Calculations on CaSe in F-43m with DFT (r2SCAN) yield a highest Γ-point phonon frequency of the simulation cell of 225.7 cm⁻¹.

With a dielectric-dependent hybrid with spin–orbit coupling, we obtain for the β-AlGaO3/β-Ga1.25Al0.75O3 interface (substrate: β-Ga1.25Al0.75O3(−201)) (remark: this method failed a lab check: barrier for holes) a barrier height for holes going from β-AlGaO3 to β-Ga1.25Al0.75O3 of -0.067 eV.

With DFT (r2SCAN), we obtain for Y4Ru3 in I-43m a Re(ε) at 633 nm of 2.3 and an ε2 at 633 nm of 22.

With DFT (r2SCAN), we obtain for Ca4PdO6 in R-3c a Ca RMS displacement per axis at 298 K of 0.080 Å, a Pd RMS displacement per axis at 298 K of 0.056 Å and an O RMS displacement per axis at 298 K of 0.085 Å.

Calculations on hole self-trapping in AgZn2InS4 in I-42m with DFT (r2SCAN) (remark: no self-trapped carrier was found) yield a self-trapping energy of 0.00 eV.

Calculations on YScTe3 in P21/m with r²SCAN+rVV10 yield a stiffness coefficient c11 of 61.6 GPa, a stiffness coefficient c12 of 20.4 GPa, a stiffness coefficient c13 of 23.2 GPa, a stiffness coefficient c22 of 73.6 GPa, a stiffness coefficient c23 of 20.0 GPa and a stiffness coefficient c33 of 62.8 GPa.

With DFT (r2SCAN), we obtain for Ca5Sn2Bi in I4/mcm a bulk modulus K of 36 GPa.

Calculations on Ca4(SH)(OH)7 in P3m1 with r²SCAN+rVV10 yield an exfoliation energy per unit area of 20.7 meV Å⁻².